Computed values

[DFT-r2SCAN] NbS (niobium monosulfide) [P-6m2, No. 187]: first-stage gravimetric Al uptake capacity = 2.7 %
[r²SCAN+rVV10 with HSE06 band edges] Ge4TeSe3 [R3m, No. 160], Te vacancy, under the most favorable growth conditions for the defect (remark: further charges may be stable): formation energy (E_F = E_g/2) = 1.70 eV
[r²SCAN+rVV10] SiAs2S5 [P2_1/c, No. 14]: average volume per atom = 24.0 Å^3/atom
[r²SCAN+U+rVV10] MnAgK2Cl6 [C2/m, No. 12]: magnetic moment on the silver atom = -0.22 μB, magnetic moment on the manganese atom = 4.15 μB
[PET-OMat-S (machine-learned potential)] AuTi2Hf [P4/mmm, No. 123], in the HfZr2Au lattice (remark: without LO-TO splitting): maximum zone-center phonon frequency (no LO-TO splitting) = 175 1/cm
[DFT-PBEsol] CuAgCl6 [R-3, No. 148]: average volume per atom = 21.8 Å^3/atom
[r²SCAN with HSE06 band edges] Ba2Si (dibarium silicide) [Pnma, No. 62], native Si interstitial, under the most favorable growth conditions for the defect (remark: further charges may be stable): defect formation energy ΔH_D,q (q = +2, E_F = E_V) = 0.95 eV, defect formation energy ΔH_D,q (q = +1, E_F = E_V) = 1.09 eV
[Boltzmann equation in r²SCAN] MnGa2S4 [I-4] (remark: without scattering by spins): anisotropy factor κ_lat(max)/κ_lat(min) at T = 300 K from the BTE with the r2SCAN meta-GGA = 1.45, smallest eigenvalue of the κ_L tensor at 300 K (r2SCAN-BTE) = 10.07 W/mK, average lattice thermal conductivity at 300 K (r2SCAN) = 11.58 W/mK
[HSE06+BSE] Li2AlF5 [P4/mmm]: lowest direct exciton binding energy = 2.114 eV, lowest dipole-allowed exciton energy = 6.638 eV, n at 589 nm including e–h interaction = 1.415
[r²SCAN with spin–orbit coupling] GaGeAsSe [P3m1, No. 156], holes (remark: The undoped crystal's own electrons and holes change the coefficient by 10 μV/K or more up to 10¹⁸ per cm³ at 900 K, and the second set's often at heavier doping and lower temperature too. Those values hang on the gap, and on giving electrons and holes the same relaxation time. r2SCAN usually makes a gap too narrow. HSE06 gives these bands a gap of 1.10 eV): absolute Seebeck coefficient S(T = 900 K) at doping level N = 1e+18 cm⁻³ = 265 μV K⁻¹, absolute Seebeck coefficient S(T = 900 K) at doping level N = 1e+19 cm⁻³ = 344 μV K⁻¹, absolute Seebeck coefficient S(T = 900 K) at doping level N = 1e+20 cm⁻³ = 168 μV K⁻¹
[DFT-r2SCAN] CoLa3Ge2 [Pnma, No. 62]: 5d orbital population per La atom (occupied states) = 2.1, normalized first moment of the occupied La 5d projected density of states about E_F = -1.90 eV, 4f orbital population per La atom (occupied states) = 0.2, normalized first moment of the occupied La 4f projected density of states about E_F = -1.35 eV, 3d orbital population per Co atom (occupied states) = 7.8, normalized first moment of the occupied Co 3d projected density of states about E_F = -1.87 eV
[PET-OMAD-S (machine-learned potential)] Zn2ZrHf [P4/mmm, No. 123]: average volume per atom = 17.6 Å^3/atom